First-principles data

Formula, Symmetry, Theory, Result
Mn₂RuRh, "Fm-3m, #225", r2SCAN, maximum local magnetic moment 3.63 μB; μ_0M 0.00 T; Fermi-level spin polarization magnitude 0.0 %; magnetic energy difference ΔE = E_other − E_FM (lowest-energy other order) -13 meV per magnetic atom
Sr₃N, "P6₃/mcm, #193", rev-vdW-DF2, cell volume per atom 36.1 A^3/atom